Calculated properties

Within PBEsol, SrAs2Se3S (P1) is found to have a harmonic average of the effective mass of holes over crystal directions of 0.867 m0, a Hill shear modulus of 7.46 GPa, an E_VRH of 20.04 GPa, a maximum zone-centre vibrational frequency of the computational cell of 363.2 cm-1, a mixing enthalpy with respect to P1 SrAs2S4 and P1 SrAs2Se4 of -11.03 meV per atom and a VRH Poisson's ratio of 0.344.
Within r2SCAN+rVV10, BaFe2Se3 (Pm) is found to have a vibrational Helmholtz energy A_vib at 50 K of 26 meV per atom, a vibrational Helmholtz energy A_vib at 100 K of 19 meV per atom, a vibrational Helmholtz energy A_vib at 200 K of -5 meV per atom, a vibrational Helmholtz energy A_vib at 298 K of -41 meV per atom, a vibrational Helmholtz energy A_vib at 600 K of -194 meV per atom and a vibrational Helmholtz energy A_vib at 1000 K of -457 meV per atom.
UPH (P-6m2) was studied in r²SCAN, where its J_s equals 0.49 T and its spin polarization of the density of states at the Fermi level equals 85 %.
Within WC, SnPb3STeSe2 (Pmm2) (+2% uniaxial strain along [100], other dimensions held) is found to have a calculated band gap of 0.29 eV.
Ag2ZnSc (P4mm) was studied in PBEsol, where its direction-averaged resistivity scaling figure of merit (ρ_0λ) equals 11.38 10⁻¹⁶ Ω m², its ρλ perpendicular to the c-axis equals 11.36 10⁻¹⁶ Ω m², its (ρλ)_c equals 11.41 10⁻¹⁶ Ω m² and its VRH Poisson's ratio equals 0.358.
AlNiRuTi (F-43m) was studied in MS2, where its formation energy equals -0.69 eV/atom.
P-4m2 InGaAs2(112) [zincblende (110)] on I-42d ZnGeAs2(110), fit 2 was studied in r2SCAN+rVV10, where its separation work equals 1.55 J/m², its minimum distance across the interface equals 2.41 Å and its potential energy step across the interfacial dipole layer equals -0.17 eV.
Within r²SCAN, Rh6TiZr5 (C2/m) is found to have a stiffness matrix element C11 of 250 GPa, a stiffness matrix element C12 of 152 GPa, a stiffness matrix element C13 of 121 GPa, a stiffness matrix element C22 of 255 GPa, a stiffness matrix element C23 of 161 GPa and a stiffness matrix element C33 of 234 GPa.